Pb₂HgMgAs₃P [P1]
functional: PET-OMAD-S+D3(BJ) (machine-learned potential)
lowest zone-center optical phonon frequency (negative if imaginary): 25.83 cm^-1

BiAsO4 [I41/a]
functional: SevenNet-l3i5 (machine-learned potential)
lowest zone-center optical phonon frequency (negative if imaginary): 72.32 cm^-1

R3m NiS(10-11) on I4/mmm Mn2Au(110)
functional: r2SCAN+rVV10
shortest film–substrate distance: 2.21 Å

gallium nitride–In₀.₃₇₅Al₀.₆₂₅N heterointerface, pseudomorphic on GaN(0001)
functional: HSE06 + SOC
calculated Eg(GaN): 3.22 eV

Cr₂S₃ (chromium sesquisulfide) [P2₁/m]
functional: DFT (r2SCAN)
V/N: 17.5 Å^3/atom

Zn4N [Pm-3m]
functional: DFT (PBEsol)
V/N: 13.8 Å^3/atom

MoN2 [P-6m2], +2.25% biaxial strain in the (0001) plane
functional: MACE-MPA-0+D3(BJ) (machine-learned potential)
V/N: 9.6 Å^3/atom

GaCd₂AgSe₄ [I4̄2m], Ga-on-Cd antisite defect, defect formation energy minimized over growth conditions
functional: r2SCAN+rVV10 with HSE06 band edges
formation energy in the +1 charge state with the Fermi level at the valence band maximum: -0.55 eV
formation energy in the 0 charge state with the Fermi level at the valence band maximum: 0.88 eV

AuNa₅P₂ [P6₃/mmc]
functional: r2SCAN shifted to the HSE06 gap
calculated onset–gap separation (E_onset − E_gap): 0.73 eV
absorption threshold for vertical transitions at α = 10 μm⁻¹: 2.20 eV
direct optical absorption coefficient α at λ = 589 nm: 4.9 per μm
η_max of an ideal 0.5 μm thick solar cell (direct transitions only): 15.5 %

MnPb₂O₄ [P4₂/mbc]
functional: r2SCAN+U
heat of formation: -1.56 eV per atom

Y3ScIn4 [P4/mmm]
functional: DFT (r2SCAN)
interband contribution to ε2 at 3 eV: 12
interband contribution to ε2 at 5 eV: 6.8

OsRe [Pmma]
functional: LAK
calculated energy band gap: 0.00 eV

PaOSeI [R3m]
functional: r2SCAN+rVV10
ΔE_hull: 0.0 meV per atom
cohesive energy Ec: 5.72 eV per atom
ρ_calc: 7.75 g/cm^3
ΔHf (incl. SOC): -2.269 eV per atom

V₄EuCs₂O₁₂ [P4/mmm]
functional: DFT (r2SCAN)
volume magnetization μ0M: 0.24 T
spin polarisation P(EF): 98 %

Ni₉WSc₂ [P4/mmm]
functional: DFT (r2SCAN)
bulk modulus B0: 189 GPa

HfZr6Zn2 [P-1]
functional: DFT (r2SCAN)
mean Bader charge on hafnium atoms: -0.17 e
mean Bader charge on zirconium atoms: 0.42 e
mean Bader charge on zinc atoms: -1.16 e

AlAgMg₂Te₄ [I4̄2m], -1% (100) biaxial strain
functional: DFT (PBEsol)
V/N: 31.4 Å^3/atom

Pd₄TiZrHfP₄ [Pm]
functional: DFT (r2SCAN)
optical reflectivity R at 450 nm: 47 %
optical reflectivity R at 550 nm: 51 %
optical reflectivity R at 633 nm: 53 %
optical reflectivity R at 650 nm: 53 %

LiSbP₂O₇ [P2₁]
functional: DFT (r2SCAN)
ΔE_hull: 37 meV per atom
cohesive energy Ec: 4.98 eV per atom
ρ_calc: 3.22 g/cm^3
ΔHf (incl. SOC): -2.180 eV per atom

Ac₂SrH₄S₂ [I4/mmm], calculated at 600 K
functional: DFT (r2SCAN)
third-order force as a percentage of the second-order force for classical thermal displacements: 24
Γ_4ph as a percentage of Γ_total for heat-carrying phonons: 10
100 × κC/(κP + κC): 7

LaPd2AlSn [P4/nmm]
functional: DFT (r2SCAN)
size of the Al NMR quadrupolar coupling CQ: 4.36 MHz
position of the highest-frequency peak in the aluminum NQR spectrum: 1.31 MHz
principal component of the electric field gradient at the tin site: -15.0 ×10²¹ V/m²
EFG asymmetry parameter η at the Sn site: 0.00

MgGeP [P-3m1]
functional: DFT (r2SCAN)
occupation n_4s per Ge atom: 1.4
normalized first moment of the occupied Ge 4s projected density of states about EF: -9.26 eV
occupation n_4p per Ge atom: 2.5
occupation n_3p per P atom: 4.6
normalized first moment of the occupied P 3p projected density of states about EF: -2.71 eV

Pd7Bi2Se2 [C2/m]
functional: DFT (r2SCAN)
optical reflectivity R at 450 nm: 51 %
optical reflectivity R at 550 nm: 53 %
optical reflectivity R at 633 nm: 53 %
optical reflectivity R at 650 nm: 54 %

PtSr₈Si₂O₁₄ [C2]
functional: DFT (r2SCAN)
elastic tensor component C11: 175 GPa
elastic tensor component C12: 65.7 GPa
elastic tensor component C13: 64.6 GPa
elastic tensor component C22: 148 GPa
elastic tensor component C23: 56.3 GPa
elastic tensor component C33: 141 GPa

GaBa₂Ge [P2₁/m]
functional: DFT (r2SCAN)
elastic tensor component C44: 28.8 GPa
elastic tensor component C55: 15.8 GPa
elastic tensor component C66: 15.2 GPa
elastic tensor component C15: 4.6 GPa
elastic tensor component C25: 1.3 GPa
elastic tensor component C35: 3.2 GPa

Ga₄Rh₃Co [P4/mmm]
functional: DFT (r2SCAN)
V/N: 13.1 Å^3/atom

In2GeS [P-4m2], (101) surface
functional: r2SCAN+rVV10
surface energy γ: 0.71 J m⁻²

PdTiHf [P4/nmm]
functional: DFT (r2SCAN)
unscreened intraband plasma energy: 4.28 eV
minimum unscreened plasma energy over polarizations: 3.50 eV
lowest plasmon energy: 13.53 eV
localized surface plasmon resonance quality factor −ε1/ε2 at 633 nm: 0.42
αs (opaque sample): 40 %
daylight transmission at 10 nm thickness: 24 %

Ca3Zn2Ga3 [Cmcm]
functional: DFT (r2SCAN)
spectral width of the indefinite-permittivity range: 0.00 eV
interband ε2 averaged over 800–2500 nm: 29

Hf2Ni2AlAs [I-42d], +2% uniaxial strain along [001]
functional: OFR2
calculated energy band gap: 0.57 eV

In₆Co [P4/mmm], uniaxial strain ε = +1% along [100]
functional: DFT (r2SCAN)
DOS within ~0.2 eV of EF: 0.603 states/eV per atom
strain-induced change in total energy: 0.596 meV per atom
tension-positive uniaxial stress: 0.722 GPa

Ti₃WO₁₄P₂ [P1]
functional: DFT (r2SCAN)
shear modulus: 80 GPa
Young's modulus (Y): 199 GPa